Simulation summary

Calculations on ZnSe with GGA-PBE yield a hole mass (harmonic mean over directions) of 0.234 m_e. As measured, it has a hole mass of 0.6 m_e (density-of-states). Calculations on MgZn₃Se₄ [Cm] with GGA-PBEsol yield a hole mass (harmonic mean over directions) of 0.306 m_e, a shear modulus (Hill average) of 22.88 GPa, a Young's modulus (Hill average) of 60.87 GPa, a highest zone-centre vibration of the computed cell of 310.5 cm⁻¹, an energy of mixing from ZnSe and MgSe in the P63mc structure of 13.21 meV/atom and a Poisson's ratio (Hill average) of 0.330. With GGA-PBEsol, we obtain for NaCl-type BaSe (at 3 GPa) a hole mass (harmonic mean over directions) of 0.434 m_e, a shear modulus (Hill average) of 25.00 GPa, a Young's modulus (Hill average) of 64.87 GPa, an elastic constant C11 of 126.7 GPa and an elastic constant C12 of 16.78 GPa. Calculations on anti-CdCl2-type Cs₂O with mBJ yield a hole mass (harmonic mean over directions) of 2.857 m_e. With r²SCAN, we obtain for Hf2TiO6 [Immm] (remark: doubtful) a hole mass (harmonic mean over directions) of 0.666 m_e. With GLLB-SC, we obtain for cubic diamond (C) (+1.6% uniaxial strain along [001]) a hole mass (harmonic mean over directions) of 0.336 m_e. Experimentally, unstrained C (diamond, Fd-3m) has a hole mass of 1.1 m_e (300 K). With rVV10, we obtain for zinc-blende AlAs [F-43m] a hole mass (harmonic mean over directions) of 0.208 m_e. With GGA-PBEsol, we obtain for AlB₂N₃ [Cmc2₁] a hole mass (harmonic mean over directions) of 0.686 m_e, a shear modulus (Hill average) of 217.8 GPa, a Young's modulus (Hill average) of 528.6 GPa, a highest zone-centre vibration of the computed cell of 996.1 cm⁻¹, an energy of mixing from AlN and BN in the P63mc structure of 150.2 meV/atom and a Poisson's ratio (Hill average) of 0.213.